Task: estimate the DFT (r2SCAN) result for In2 La1 O6 Sc1 (R-3, no. 148) (in the unit cell of LaAlIn2O6).
Answer: theoretical band gap 3.73 eV

Task: estimate the AM05 result for Mg1 Ru1 Sc2 (P4/mmm, no. 123) (under 1.5 GPa pressure).
Answer: volume 19.3 Å³ per atom

Task: estimate the DFT (r2SCAN) result for Ba2BiTaO6 (C2/m) (remark: has imaginary modes).
Answer: most imaginary phonon frequency -24 cm-1 and highest phonon frequency 785 cm-1

Q: What does GW (G0W0@r2SCAN) give for Sr3Sc4O9 (R3)?
A: The theoretical band gap is 5.55 eV.

Q: What does DFT (r2SCAN) give for Ag3 Au3 Ga2 (Cmcm, no. 63)?
A: The electrons per atom (filled shells, Ga 4p) is 2.5 and the band centre from the Fermi level (filled shells, Ga 4p) is -3.80 eV.

Task: estimate the DFT (r2SCAN) result for B14 Fe1 Y1 (Imma, no. 74).
Answer: bulk modulus 215 GPa

Task: estimate the r2SCAN+rVV10 result for R-3c Al2O3(0001) on R-3c AlF3(0001), fit 2.
Answer: work of separation 2.28 J/m², shortest distance across 1.83 Å and interface dipole -2.38 eV

Task: estimate the RPA@r2SCAN result for zirconium germanate (I-4m2, no. 119).
Answer: energy of formation -2.61 eV per atom

Q: What does hybrid DFT (HSE06) give for TaFeNiAl (F-43m)?
A: The theoretical gap of one spin is 1.25 eV.

Task: estimate the r2SCAN+rVV10 result for Ba1 Bi1 Pd1 (P-6m2, no. 187).
Answer: quadrupole coupling size (Pd) 95.1 MHz, highest NQR line (Pd) 28.5 MHz, field gradient Vzz (Bi) -27.4 ×10²¹ V/m², field gradient's asymmetry (Bi) 0.00, quadrupole coupling size (Bi) 280 MHz and highest NQR line (Bi) 46.6 MHz

Task: estimate the r2SCAN+rVV10 with HSE06 band edges result for the point defect K(Ba) in Al2 As4 Ba2 Ca1 (C2/m, no. 12).
Answer: transition level above valence band (0/-1) 0.04 eV and transition level below conduction band (0/-1) 0.80 eV

Q: What does r2SCAN with spin–orbit coupling give for Ca1 P6 Pt4 (C2/c, no. 15)?
A: The valence spin splitting is 0.00 meV, the valence spin splitting coefficient α is 0.00 eV Å, the conduction spin splitting is 0.00 meV and the conduction spin splitting coefficient α is 0.00 eV Å.

Q: What does r2SCAN, at 300 K with vibrations give for B1 Co1 Ni1 (P4/mbm, no. 127)?
A: The volume at 300 K with vibrations by r2SCAN is 8.69 Å³ per atom.

Q: What does DFT (r2SCAN) give for Nb1 Ni2 Rh1 (Pmmn, no. 59)?
A: The mean interband ε2 from 800 to 2500 nm is 48.

Q: What does DFT-PBEsol give for the ordered Hg0.4Zn0.6Te(010) surface (Cm, no. 8) (8.8 Å thick)?
A: The surface energy is 0.25 J/m².

Q: What does r2SCAN+rVV10 give for As1 Bi2 Te3 Y6 (C2/m, no. 12)?
A: The shear modulus is 38.6 GPa, the Young's modulus is 96.5 GPa, the Poisson ratio is 0.25, the density is 6.72 g/cm³, the hydrostatic bulk modulus is 64.5 GPa and the universal anisotropy index is 1.2.